First-principles data

ThYN2 (space group P4/mmm) | Eliashberg theory (on r2SCAN's linear response, with PBEsol's spin-orbit correction) | product λ⟨ω²⟩ of EPC constant and mean square phonon frequency in r2SCAN, with any SOC correction 476 meV² | logarithmically averaged phonon energy ħω_log 30.6 meV
C40 tantalum disilicide (space group P6422) | Eliashberg theory (on r2SCAN's linear response, with PBEsol's spin-orbit correction) | product λ⟨ω²⟩ of EPC constant and mean square phonon frequency in r2SCAN, with any SOC correction 338 meV² | logarithmically averaged phonon energy ħω_log 23.5 meV